Simulation summary

TiNb5C4 [C2/m] was studied in r2SCAN, where its mass density equals 7.29 g/cm^3, its formation energy with respect to competing phases equals -5 meV per atom, its cohesive energy (E_coh) equals 7.43 eV atom⁻¹ and its density of states at the Fermi energy equals 0.29 per eV per atom.